{"compound": "ilmenite-type ZnGeO3", "space_group": "R-3", "system": "Sn_Zn, substituted fraction x = 1/8", "method": "PBEsol", "substitution energy [eV]": 2.29}
{"compound": "Ba2Zn4Ga3Ge", "space_group": "P-4m2", "method": "r2SCAN", "mean Bader charge (Ba) [e]": 1.21, "mean Bader charge (Zn) [e]": -0.17, "mean Bader charge (Ga) [e]": -0.39, "mean Bader charge (Ge) [e]": -0.59}
{"compound": "ThOSe(001) [P4/nmm]/CaSe(100) [Fm-3m]", "method": "r2SCAN+rVV10 with HSE06 band edges", "valence offset (film less substrate) [eV]": 0.0209, "conduction offset (film less substrate) [eV]": -1.51}
{"compound": "RuAlO3", "space_group": "R-3", "method": "SevenNet-0 (machine-learned potential)", "volume [Å³/atom]": 9.8}